DFT results

W2Nb2VTaC6 (space group #38); r²SCAN (remark: doubtful: the cell and its end members may not have kept one structure); ΔH_mix relative to TaNbWC3 (I4mm) and VNbWC3 (I4mm): 7.094 meV atom⁻¹